crystal; symmetry; case; method; median mean free path Λ of thermal energy carriers [nm]; median group velocity of heat-carrying phonons [km/s]; median relaxation time τ of the heat carriers [ps]
B2 FeCo; Pm-3m; at 600 K; r2SCAN; 26; 3.0; 7.6
RhSbS; P213; at 600 K; r2SCAN; 57; 2.9; 18
Sr3Mn2O6; I4/mmm; at 300 K; r2SCAN+U; 22; 3.4; 6.7
Zr3Ni4Sb2As2; I-42m; at 600 K; r2SCAN; 22; 2.8; 6.5
GaRuF6; R-3; at 300 K; r2SCAN; 33; 3.6; 9.1
K2Cu3US5; Cmcm; at 300 K; r2SCAN; 14; 1.8; 8.7
α-Fe2O3; R-3c; at 600 K; r2SCAN+U; 22; 4.1; 5.2
Bi2Sn2Te5; P-3m1; at 300 K; r2SCAN+rVV10; 11; 1.1; 7.4
BaCo2V2O8; I41/acd; at 300 K; r2SCAN+U; 21; 2.5; 7.9
Zn2GeO4; R-3; at 600 K; r2SCAN; 20; 2.3; 5.9
SrCo2V2O8; I41cd; at 600 K; r2SCAN+U; 5.7; 2.7; 2.4
Ca3N2; R-3c; at 300 K; r2SCAN; 36; 3.6; 8.5
ZnGeP2; P-4m2; at 300 K; r2SCAN; 490; 3.1; 140
hexagonal YPO4; P6222; at 600 K; r2SCAN; 7.2; 3.4; 1.9
Y2HfO5; Cmcm; at 600 K; r2SCAN; 24; 3.0; 6.9
MoAl5; P6322; at 300 K; r2SCAN; 32; 4.2; 7.2
brownmillerite Sr2MnAlO5; -; at 600 K; r2SCAN+U; 1.7; 3.1; 0.81
Mn2VSbO6; P21/c; at 300 K; r2SCAN+U; 33; 3.3; 9.4
NdB3O6; C2/c; at 300 K; r2SCAN; 17; 3.5; 5.0
BaTm2S4; Pnma; at 600 K; r2SCAN+rVV10; 22; 2.2; 9.7
LuTa3O9; Pnma; at 300 K; r2SCAN; 24; 2.5; 8.1
monoclinic YbNbO4; -; at 300 K; r2SCAN; 23; 2.8; 6.6
Ni3(AsO4)2; Cmce; at 600 K; r2SCAN+U; 35; 3.5; 8.6
Ba2NdAlO5; P21; at 300 K; r2SCAN; 1.1; 1.7; 1.1
ordered BeSe0.5S0.5; P-4m2; at 600 K; r2SCAN; 74; 3.6; 18
CaNb2O6; C2/m; at 300 K; r2SCAN; 24; 3.2; 7.2
PtSc6O12; R-3; at 300 K; r2SCAN; 36; 3.7; 6.9
Ba2LaAlS5; Cmc21; at 300 K; r2SCAN+rVV10; 24; 2.0; 12
SrRuN3; P2/m; at 600 K; r2SCAN; 7.5; 2.6; 2.5
ordered Sc2Te2.5S0.5; C2/m; at 600 K; r2SCAN+rVV10; 12; 1.8; 7.1
PbTi2O5; Pmmn; at 300 K; r2SCAN; 3.0; 2.3; 1.3
Ca5Se4S; Immm; at 300 K; r2SCAN+rVV10; 45; 2.7; 17